DFT results

Calculations on Cs₂KPd₃F₁₂ (C2) with r²SCAN yield a convex hull distance ΔE_hull of 23 meV atom⁻¹, a cohesive energy (E_coh) of 3.48 eV per atom and a ρ of 4.52 g/cm3. Calculations on NbCo₃Al₂ (P4/mmm) (at 10 GPa) with GGA-PBEsol yield a N(E) within ~0.2 eV of EF of 0.487 states/eV per atom.